BeSnAsP [I212121] by DFT (r2SCAN) → single-crystal elastic constant C11 122 GPa, single-crystal elastic constant C12 50.9 GPa, single-crystal elastic constant C13 47.4 GPa, single-crystal elastic constant C22 123 GPa, single-crystal elastic constant C23 48.0 GPa, single-crystal elastic constant C33 122 GPa